First-principles data

| compound | space group | functional | remark | net magnetic moment [μB/formula unit] |
|---|---|---|---|---|
| ScSe<sub>2</sub> | C2/m | r2SCAN meta-GGA | - | 0.00 |
| CoNiN | P4/mmm | r2SCAN meta-GGA | - | 0.00 |
| VSn4Se10 | C2/m | HSE03 | another spin order may be lower | 1.09 |
| Sr<sub>5</sub>Si<sub>3</sub> | I4/mcm | DFT (PBE) | - | 0.00 |